r2SCAN gives body-centered cubic Pd a D(E) averaged from about 0.4 eV below to about 0.4 eV above E_F of 1.194 states/eV per atom. PBEsol gives Sb_Sn in A15 SnTa3 (on 1 of 16 sublattice sites) a D(E) averaged from about 0.4 eV below to about 0.4 eV above E_F of 0.952 states/eV per atom.